Calculated properties

We ran PBEsol on ZrSi5N8 (space group I-4, no. 82) and found that its cell volume V (28 atoms) is 294.8 Å³ and its volume per atom is 10.53 Å³.

When diuranium pentoxide (U2O5) (space group Pbam, no. 55) is calculated with r2SCAN, the cell volume V (Z = 8) is 889.8 Å³.

When Co8RuS8 (space group Fm-3m) is calculated with r2SCAN, the cell volume V is 948.6 Å³ and the number of atoms in the cell is 68.

When InIr6HfB (space group P4/mmm, no. 123) is calculated with r2SCAN, the cell volume V (36 atoms) is 523.4 Å³.